formula & space group & system & method & remark & result \\
\hline
Cd7ZnS7Se & R3m & - & Stillinger-Weber (force field) & - & shear modulus (Hill average) 40.79 GPa; Young's modulus (Hill average) 100.6 GPa; elastic constant C11 120.5 GPa; elastic constant C12 35.76 GPa; elastic constant C13 32.32 GPa; elastic constant C33 124.3 GPa \\
Gd2OSe2 & Pnma & 600 K & r2SCAN & - & lattice thermal conductivity 1.5 W/(m K); isotopically pure lattice thermal conductivity 1.5 W/(m K); lattice thermal conductivity in 100 nm grains 1.2 W/(m K); lattice thermal diffusivity 0.83 mm²/s; isochoric heat capacity 1.78 MJ/(m³ K); heat capacity weighted anharmonic linewidth percent of frequency 3.3 \\
Sn5STe4 & Imm2 & under 2 GPa pressure & r2SCAN & - & calculated band gap 0.00 eV \\
amorphous Ge28As26Sb15Se31 & - & - & r2SCAN+rVV10 & a learned potential made the glass & electronic dielectric constant 15.0; static dielectric constant 23.2 \\
V5Si3B & P63/mcm & - & r2SCAN & - & shear modulus 155 GPa; Young's modulus 376 GPa \\
NaIBr2 & P63/mmc & - & LDA & - & mean electron mass 0.39 m_e \\
Ni3Mn3Te2O16 & Cm & - & r2SCAN+U & - & bulk over shear modulus 1.75; longitudinal sound speed 6.47 km/s; transverse sound speed 3.68 km/s; mean sound speed 4.09 km/s; Debye temperature 550 K; minimum lattice thermal conductivity 1.6 W/(m K) \\
MoRu6Al5 & Cmmm & - & r2SCAN & - & reflectance (450 nm) 53 %; reflectance (550 nm) 50 %; reflectance (633 nm) 47 %; reflectance (650 nm) 46 % \\
CaY2Rh2 & P4/mbm & - & r2SCAN & - & field gradient Vzz (Ca) 4.23 ×10²¹ V/m²; field gradient's asymmetry (Ca) 0.00; quadrupole coupling size (Ca) 4.17 MHz; highest NQR line (Ca) 0.894 MHz; field gradient Vzz (Y) 4.54 ×10²¹ V/m²; field gradient's asymmetry (Y) 0.03 \\
PbAl2Se2S2 & Cccm & - & r2SCAN+rVV10 & - & field gradient Vzz (Se) 6.37 ×10²¹ V/m²; field gradient's asymmetry (Se) 0.76; field gradient Vzz (S) 3.12 ×10²¹ V/m²; field gradient's asymmetry (S) 0.72; quadrupole coupling size (S) 5.24 MHz; highest NQR line (S) 2.84 MHz \\
tetragonal CsPbBr3 & - & - & r2SCAN+rVV10 & - & mean Bader charge (Cs) 0.87 e; mean Bader charge (Pb) 1.20 e; mean Bader charge (Br) -0.69 e \\
Fe2Si & P-3m1 & - & r2SCAN & - & log moment slope with log volume 1.24; hydrostatic bulk modulus 241 GPa \\
4H-SiC & P63mc & As on Si's site next to S on C's site & HSE06 & - & net spin moment (charge +3) 0 μB; net spin moment (charge +2) 1 μB; net spin moment (charge +1) 0 μB \\
GaNbO4 & I41md & - & r2SCAN & - & mean Bader charge (Ga) 2.06 e; mean Bader charge (Nb) 2.92 e; mean Bader charge (O) -1.24 e \\
β-W-type Nb3In & - & - & r2SCAN & - & absorption of a small sphere in water (400 to 700 nm) 12 μm²/μm³; absorption of a small sphere in water (700 to 1350 nm) 4.5 μm²/μm³ \\
Ba2CaOsN4 & Pmmn & - & r2SCAN & - & distance to the next valence band 0.00 eV \\